Calculated properties

Cu2ZnSiTe2Se2 [Fmm2, No. 42] by HSE06 + spin-orbit coupling -> undoped Seebeck coefficient (a, 600 K) 8 μV/K, undoped Seebeck coefficient (a, 900 K) -17 μV/K, undoped Seebeck coefficient (b, 600 K) -668 μV/K, undoped Seebeck coefficient (b, 900 K) -479 μV/K, undoped Seebeck coefficient (c, 600 K) -286 μV/K, undoped Seebeck coefficient (c, 900 K) -257 μV/K
BeCdGe2P4 [I-4, No. 82] by HSE06 + spin-orbit coupling -> undoped Seebeck coefficient (a, 900 K) -92 μV/K, undoped Seebeck coefficient (c, 900 K) 64 μV/K
Cu2ZnGeSe2S2 [Fmm2] by r2SCAN + spin-orbit coupling (remark: The undoped crystal's own electrons and holes change the coefficient by 10 μV/K or more up to 10¹⁸ per cm³ at 600 K and up to 10¹⁹ at 900 K, and the second set's often at heavier doping and lower temperature too. Those values, of which some even have their sign reversed, hang on the gap, and on giving electrons and holes the same relaxation time. r2SCAN usually makes a gap too narrow. HSE06 gives these bands a gap of 1.13 eV) -> undoped Seebeck coefficient (a, 600 K) -75 μV/K, undoped Seebeck coefficient (a, 900 K) -47 μV/K, undoped Seebeck coefficient (b, 300 K) -677 μV/K, undoped Seebeck coefficient (b, 600 K) -355 μV/K, undoped Seebeck coefficient (b, 900 K) -246 μV/K
AgZn2GaTe4 [I-42m, No. 121] by HSE06 + spin-orbit coupling -> undoped Seebeck coefficient (a, 900 K) -465 μV/K, undoped Seebeck coefficient (c, 900 K) -459 μV/K
Mg2Al2Se5 [P-3m1, No. 164] by r2SCAN + spin-orbit coupling -> undoped Seebeck coefficient (900 K) -775 μV/K
lanthanum diarsenide [P21/c, No. 14] by r2SCAN + spin-orbit coupling (remark: The undoped crystal's own electrons and holes change the coefficient by 10 μV/K or more up to 10¹⁸ per cm³ at 300 K, up to 10¹⁹ at 600 K and up to 10²⁰ at 900 K, and the second set's often at heavier doping and lower temperature too. Those values, of which some even have their sign reversed, hang on the gap, and on giving electrons and holes the same relaxation time. r2SCAN usually makes a gap too narrow. HSE06 gives these bands a gap of 0.37 eV) -> undoped Seebeck coefficient (300 K) -5 μV/K, undoped Seebeck coefficient (600 K) -27 μV/K, undoped Seebeck coefficient (900 K) -35 μV/K
In4Se3 [Pnnm] by HSE06 + spin-orbit coupling -> undoped Seebeck coefficient (a, 300 K) -511 μV/K, undoped Seebeck coefficient (a, 600 K) -298 μV/K, undoped Seebeck coefficient (a, 900 K) -258 μV/K, undoped Seebeck coefficient (b, 900 K) -76 μV/K
Hf2ZrNiPd3As4 [Pm, No. 6] by r2SCAN + spin-orbit coupling (remark: The undoped crystal's own electrons and holes change the coefficient by 10 μV/K or more up to 10²⁰ per cm³ at 300 K, up to 10²¹ at 600 K and up to 10²¹ at 900 K, and the second set's often at heavier doping and lower temperature too. Those values, of which some even have their sign reversed, hang on the overlap, and on giving electrons and holes the same relaxation time. r2SCAN can close a real gap. HSE06 gives these bands no gap) -> undoped Seebeck coefficient (300 K) -5 μV/K, undoped Seebeck coefficient (600 K) 2 μV/K, undoped Seebeck coefficient (900 K) 1 μV/K
LaCuS2 [P21/c, No. 14] by r2SCAN + spin-orbit coupling -> undoped Seebeck coefficient (best conducting, 900 K) 312 μV/K, undoped Seebeck coefficient (second, 900 K) -475 μV/K, undoped Seebeck coefficient (third, 900 K) -77 μV/K
Ba2MgP2 [Ibam] by r2SCAN + spin-orbit coupling (remark: The undoped crystal's own electrons and holes change the coefficient by 10 μV/K or more up to 10¹⁸ per cm³ at 900 K, and the second set's often at heavier doping and lower temperature too. Those values hang on the gap, and on giving electrons and holes the same relaxation time. r2SCAN usually makes a gap too narrow. HSE06 gives these bands a gap of 1.27 eV) -> undoped Seebeck coefficient (a, 600 K) -276 μV/K, undoped Seebeck coefficient (a, 900 K) -268 μV/K, undoped Seebeck coefficient (b, 600 K) 0 μV/K, undoped Seebeck coefficient (b, 900 K) -140 μV/K, undoped Seebeck coefficient (c, 600 K) -192 μV/K, undoped Seebeck coefficient (c, 900 K) -118 μV/K
Ag2HgGeO4 [Fmm2] by r2SCAN + spin-orbit coupling (remark: The undoped crystal's own electrons and holes change the coefficient by 10 μV/K or more up to 10²¹ per cm³ at 300 K, up to 10²¹ at 600 K and up to 10²¹ at 900 K, and the second set's often at heavier doping and lower temperature too. Those values, of which some even have their sign reversed, hang on the overlap, and on giving electrons and holes the same relaxation time. r2SCAN can close a real gap. HSE06 gives these bands a gap of 0.81 eV) -> undoped Seebeck coefficient (300 K) -20 μV/K, undoped Seebeck coefficient (600 K) -47 μV/K, undoped Seebeck coefficient (900 K) -64 μV/K
magnesium silver antimonide [F-43m, No. 216] by HSE06 + spin-orbit coupling -> undoped Seebeck coefficient (300 K) -1 μV/K, undoped Seebeck coefficient (600 K) -1 μV/K, undoped Seebeck coefficient (900 K) -1 μV/K
CuInSeS [Cc, No. 9] by r2SCAN + spin-orbit coupling (remark: The undoped crystal's own electrons and holes change the coefficient by 10 μV/K or more up to 10¹⁸ per cm³ at 300 K, up to 10¹⁹ at 600 K and up to 10²⁰ at 900 K, and the second set's often at heavier doping and lower temperature too. Those values, of which some even have their sign reversed, hang on the gap, and on giving electrons and holes the same relaxation time. r2SCAN usually makes a gap too narrow. HSE06 gives these bands a gap of 1.00 eV) -> undoped Seebeck coefficient (300 K) -318 μV/K, undoped Seebeck coefficient (600 K) -148 μV/K, undoped Seebeck coefficient (900 K) -102 μV/K
SiAsTe3 [R-3, No. 148] by HSE06 + spin-orbit coupling -> undoped Seebeck coefficient (a, 600 K) -458 μV/K, undoped Seebeck coefficient (a, 900 K) -214 μV/K, undoped Seebeck coefficient (c, 600 K) -17 μV/K, undoped Seebeck coefficient (c, 900 K) 7 μV/K
Sr6Te3SeS2 [C2/m, No. 12] by r2SCAN + spin-orbit coupling -> undoped Seebeck coefficient (900 K) -440 μV/K
AgAuTe [C2/m] by r2SCAN + spin-orbit coupling (remark: The undoped crystal's own electrons and holes change the coefficient by 10 μV/K or more up to 10²¹ per cm³ at 300 K, up to 10²¹ at 600 K and up to 10²¹ at 900 K, and the second set's often at heavier doping and lower temperature too. Those values hang on the overlap, and on giving electrons and holes the same relaxation time. r2SCAN can close a real gap. HSE06 gives these bands no gap) -> undoped Seebeck coefficient (third, 300 K) 5 μV/K, undoped Seebeck coefficient (third, 600 K) 8 μV/K, undoped Seebeck coefficient (third, 900 K) 8 μV/K